formula & symmetry & theory & result \\
\hline
In$_3$CrF$_6$ & R-3 & r²SCAN+U & unit cell volume (hexagonal axes) 987.6 Å³; number of formula units Z 6 \\
Ga$_4$O$_5$ & P2$_1$ & DFT (r2SCAN) & unit cell volume (72 atoms) 850.3 Å³ \\
vacancy-ordered double perovskite Rb2SnCl6 & Fm-3m & DFT (PBEsol) & unit cell volume 1029 Å³; number of atoms in the cell 36 \\
ZnHfN2 & Fdd2 & DFT (r2SCAN) & cell volume (32 atoms) 429.6 Å³ \\